Q: What does r2SCAN meta-GGA give for NiPtBi₂ (space group P-3m1)?
A: The E_f is -0.13 eV atom⁻¹.

Q: What does PET-MAD-S 1.6+D3(BJ) (machine-learned potential) give for XeF₃ (space group P2₁/c)?
A: The volume is 18.1 Å³/atom.

Q: What does r2SCAN meta-GGA give for Ag2TiO3 (space group C2/c)?
A: The self-trapped electron level depth is 1.02 eV, the electron self-trapping energy is 0.08 eV and the electron self-trapping energy at a metal or metalloid site is 0.08 eV.

Task: estimate the HSE06 hybrid DFT result for CsAuTe₃ (space group C2/c).
Answer: calculated band gap 1.17 eV

Q: What does DFT (PBEsol) give for ordered Sc₀.₂₅In₀.₅Al₀.₂₅N (space group Amm2)?
A: The E_f is -0.76 eV atom⁻¹.

Task: estimate the r2SCAN meta-GGA result for Sc₆MgBi₂ (space group P-62m).
Answer: real part of the dielectric constant at a wavelength of 633 nm 0.72 and imaginary part of the dielectric constant at a wavelength of 633 nm 12

Q: What does DFT (PBEsol) give for YAg₅As (space group P4/mmm)?
A: The volume is 19.7 Å³/atom.

Q: What does r2SCAN meta-GGA give for crystalline Zr3AlC4 on amorphous HfO2 (remark: a learned potential made the glass)?
A: The vacuum work function of the electrode cleaved from the insulator is 4.145 eV and the unrelaxed work of adhesion is 2.811 J m⁻².

Task: estimate the r2SCAN+U+rVV10 result for MgMnInCl₅ (space group C2/c).
Answer: hole eff. mass (11° from [101]) 0.85 m_0, hole mass along the b-axis 1.5 m_0 and hole eff. mass (7° from [10−1]) 6.1 m_0

Task: estimate the AM05 result for V₆GeGa (space group Pm-3) (at 6 gigapascals).
Answer: total magnetic moment per atom 0.00 μ_B/atom

Q: What does DFT (PBEsol) give for VFe (space group I4/mcm)?
A: The maximum local moment m_max is 1.19 Bohr magnetons, the spontaneous magnetization is 0.18 T, the magnitude of the spin polarisation of the Fermi-level density of states is 25 % and the energy of the lowest non-ferromagnetic order relative to the ferromagnetic state is 25 meV per magnetic atom.
As measured, VFe (CsCl type, ordered, Pm-3m) has an ordered moment of 1.14 μB (for Fe, approximate, derived from sublattice moments of 80% ordered sample). As measured, VFe (CuZn type, Pm-3m) has a saturation moment per atom of 0.49 μB (0 K, ordered state).

Task: estimate the r2SCAN with HSE06 band edges result for a Si_Ga center in ordered In₀.₂₅Ga₀.₇₅N (space group P-43m) (remark: further charges may be stable).
Answer: ε(0/+) − E_v 2.13 eV and E_c − ε(0/+) 0.02 eV

Q: What does r2SCAN+rVV10 with HSE06 band edges give for a V_S center in ZnIn₂Se₂S₂ (space group P1) (position 1a, x/a = 0.62, y/b = 0.09, z/c = 0.75)?
A: The ε(0/2+) − E_v is 0.55 eV and the E_c − ε(0/2+) is 1.64 eV.

Task: estimate the r2SCAN meta-GGA result for Zr5Bi3 (space group P63/mcm).
Answer: E_f -0.40 eV atom⁻¹

Q: What does DFT (PBEsol) give for MnIrPtAu (space group Pmmm) (on the lattice of TiIrPtAu) (remark: without LO-TO splitting)?
A: The highest phonon wavenumber at q = 0 (without LO–TO splitting) is 195 cm⁻¹.

Task: estimate the HSE06 hybrid DFT result for NH₆PO₄ (space group I-42d).
Answer: calculated band gap 7.54 eV
Measurements on NH6PO4 (I-42d) find an optical gap of 6.8 eV (approximate one-photon absorption edge).

Q: What does r2SCAN + SOC give for Bi₂GeSe₄ (space group R-3m)?
A: The magnitude of the valence-band spin splitting is 0.00 meV, the valence-band spin-splitting strength α_v is 0.00 eV Å, the conduction band spin-splitting energy is 0.00 meV and the linear spin-splitting coefficient of the conduction band is 0.00 eV Å.

Q: What does PET-OMat-S (machine-learned potential) give for LaYO3 (space group R-3) (at 9 GPa)?
A: The volume is 15.1 Å³/atom.

Q: What does r2SCAN meta-GGA give for LaAcCu₂Ge₂ (space group P-3m1)?
A: The density of states at the Fermi energy including spin-orbit interaction is 0.21 per eV per atom.

Q: What does r2SCAN meta-GGA give for a neutral V_La center in La₂GaSe (space group Cmcm) (lanthanum chemical potential at its upper limit)?
A: The formation enthalpy is 2.34 eV.

Q: What does r2SCAN meta-GGA give for Zr3Pt4Zn2 (space group C2/m)?
A: The partial DOS of Zr 4d states at E_F per eV and Zr atom is 0.97, the partial DOS of Pt 5d states at E_F per eV and Pt atom is 0.22 and the partial DOS of Zn 3d states at E_F per eV and Zn atom is 0.009.

Q: What does r2SCAN+rVV10 give for SiNF (space group Pmn2₁) (at T = 300 K)?
A: The lattice thermal conductivity κ_L is 31 W/(m·K), the isotope-pure lattice thermal conductivity (LTC) is 32 W/(m·K), the κ_L at 100 nm grain size is 22 W/(m·K), the phonon thermal diffusivity is 14 mm²/s, the C_V per unit volume is 2.23 MJ/(m³ K) and the specific-heat-weighted anharmonic phonon linewidth in percent of frequency is 0.82.

Task: estimate the r2SCAN+rVV10 shifted to the HSE06 gap result for Rb₂(O₂)Br (space group C2/m).
Answer: refractive index extrapolated to infinite wavelength 1.53, high-frequency dielectric constant ε_∞ 2.35, refractive index at a wavelength of 589 nm 1.55, long-wavelength birefringence 0.087, birefringence value (Δn) at λ = 589 nm 0.092 and Abbe number (ν_d) 48

Q: What does r2SCAN meta-GGA give for LaCoC (space group P2₁/c)?
A: The Co–C nearest-neighbor distance is 1.88 Å and the La–Co nearest-neighbor distance is 2.79 Å.

Q: What does r2SCAN meta-GGA give for Sr2SmNbO6 (space group P21/c)?
A: The square root of the per-axis mean-square displacement (MSD) of Sr at 0 K is 0.042 Å, the square root of the per-axis mean-square displacement (MSD) of Sm at 0 K is 0.031 Å, the square root of the per-axis mean-square displacement (MSD) of Nb at 0 K is 0.032 Å and the square root of the per-axis mean-square displacement (MSD) of O at 0 K is 0.061 Å.

Task: estimate the r2SCAN shifted to the HSE06 gap + SOC result for K4SrU3O12 (space group Im-3m).
Answer: direct optical absorption onset E_onset at 10 μm⁻¹ 4.29 eV, direct optical absorption coefficient α at λ = 589 nm 0.00 per μm and maximum theoretical PV efficiency for a 0.5-micrometer-thick absorber (direct absorption only) 0.9 %

Q: What does r2SCAN+U+rVV10 give for NiCo₂O₆ (space group Cmce)?
A: The distance to the convex hull is 188 meV atom⁻¹ and the crystal density is 5.06 g/cm^3.

Q: What does r2SCAN+DMFT at 600 K with a fixed double counting give for WReCo₂B₂ (space group Pmn2₁) (double counting: fixed, bands: r2scan, kelvin: 600)?
A: The spectral weight on magnetic ions normalised to the total at the poorer edge of the DMFT energy gap, assigned 0 if there is no gap or a broad band sets it is 0.00 %.

Task: estimate the r2SCAN meta-GGA result for the 151Eu Mössbauer parameters of EuAgScS₃ (space group C2/m).
Answer: chemical isomer shift of europium with respect to EuF₃ -11.4 mm/s, eQV_zz(Eu) -8.13 mm/s, electric field gradient V_zz at Eu -6.47 ×10²¹ V/m² and electric field gradient asymmetry η at the europium nucleus 0.81

Task: estimate the PET-OMat-S (machine-learned potential) result for Sn₂CGe (space group P6₃mc) ((10-10) biaxial strain, ε = -1.2%).
Answer: lowest zone-center optical phonon frequency (negative if imaginary) 18.88 cm⁻¹

Q: What does r2SCAN+U give for a random solid solution of Ni₀.₈₇₅Cu₀.₁₂₅WO₄ (space group P2/c)?
A: The volume is 10.7 Å³/atom.

Q: What does r2SCAN+rVV10 give for P6/mmm ScB2(10-11) on Fm-3m TiN(100)?
A: The work of separation per unit area is 2.20 J m⁻², the shortest interfacial contact distance is 1.54 Å and the work function difference (film minus the substrate) is 0.971 eV.